| Compound | Symmetry | Case | Method | Remark | Result |
|---|---|---|---|---|---|
| lithium zinc arsenide (LiZnAs) | P4/nmm, #129 | - | r²SCAN | - | mean electron mass 0.42 electron masses |
| Y2AlGe | Amm2, #38 | - | r²SCAN | - | mean Bader basin volume (Y) 18.0 Å³; mean Bader basin volume (Al) 25.4 Å³; mean Bader basin volume (Ge) 33.8 Å³ |
| InN(10-10)/Cu2HgGeS4(001) | - | - | r2SCAN+rVV10 | - | work of separation 1.15 J/m²; shortest distance across 1.89 Å; interface dipole -0.01 eV |
| Cs2Ga6Ge3Te14 | P-3m1, #164 | - | r2SCAN+rVV10 | - | bulk modulus 24 GPa |
| Rb4B9S9 | P-1 | - | r²SCAN | - | highest polar longitudinal frequency 1018 cm-1 |
| ordered Ba1.5Ca0.5Ag2SeTeF2 | I4mm, #107 | +0.8% biaxial strain in the (001) plane | HSE06 | - | calculated smallest direct gap 1.935 eV; energy relative to the unstrained cell 0.483 meV/atom; mean in-plane stress, positive in tension 0.485 GPa |
| molybdenum(IV) oxide (MoO2) | R3m, #160 | - | r2SCAN+U+rVV10 | - | rms displacement along one axis at 0 K (Mo) 0.029 Å; rms displacement along one axis at 0 K (O) 0.049 Å |
| Bi2Pd(SeO3)4 | P21/c, #14 | - | r²SCAN | - | electrons per atom (filled shells, Se 4p) 2.1; band centre from the valence band top (filled shells, Se 4p) -5.31 eV; electrons per atom (filled shells, O 2p) 4.9; band centre from the valence band top (filled shells, O 2p) -3.34 eV |
| YSc2InN4 | Pmmm, #47 | +1.5% biaxial strain in the (010) plane | LAK | - | calculated smallest direct gap 1.242 eV |
| Ba2SrZn | P4mm, #99 | - | r²SCAN | - | energy above hull 20 meV/atom; cohesive energy 1.93 eV/atom; density 3.79 g/cm³ |
| C20H16Cl2N4O8Pt | P-1, #2 | - | r2SCAN+rVV10 | - | shear modulus 6.8 GPa; Young's modulus 18.0 GPa; Poisson ratio 0.33; density 2.31 g/cm³; hydrostatic bulk modulus 16.6 GPa; universal anisotropy index 7.5 |
| K3(B12H12)Br | R-3m, #166 | - | r²SCAN | - | mean on site force constant (K) 16 N/m; mean on site force constant (B) 447 N/m; mean on site force constant (H) 153 N/m; mean on site force constant (Br) 26 N/m |
| ordered InTe0.5Se0.5 | P-3m1, #164 | two-dimensional (2D) nanosheet, 1 layer | r2SCAN+D3(BJ) | doubtful | surface ionization energy 5.6 eV |
| HfTiCrC | P4mm | - | r²SCAN | - | net moment 0.1 μB per atom |
| NbPt6Cu | P4/mmm, #123 | - | r²SCAN | - | absorption of a small sphere in water (400 to 700 nm) 8.6 μm²/μm³; absorption of a small sphere in water (700 to 1350 nm) 2.9 μm²/μm³ |
| Sr3P2O8(0001)/ZnO(10-10) heterointerface | - | - | r2SCAN+rVV10 with HSE06 band edges | - | valence offset (film less substrate) -0.41 eV; conduction offset (film less substrate) 4.61 eV |